ZrCo2SiC (Cmcm, No. 63) by HSE06 → magnitude of the largest Co magnetic moment within atomic spheres 1.03 Bohr magnetons, magnitude of the largest Zr magnetic moment within atomic spheres 0.17 Bohr magnetons
C8H12N6O6 (P21/c) by HSE06 → theoretical band-gap energy 1.5 eV
K2Na2SeTe (P4mm, No. 99) by PBEsol → ΔEf -1.0 eV per atom
hafnium silicate (I41/amd, No. 141), N_i defect by r2SCAN with HSE06 band edges → zero-phonon line (ZPL) for electron capture at q = 0 4.21 eV, Franck–Condon shift for electron capture at charge 0 1.58 eV, average phonon energy ⟨ħω⟩ for electron trapping at a defect of charge 0 78 meV, HR factor S, lower limit (e⁻ capture, charge state 0) 20.1, classical electron capture barrier ΔEb (initial charge 0) 1.10 eV, emission peak energy for radiative electron capture in charge state 0 2.63 eV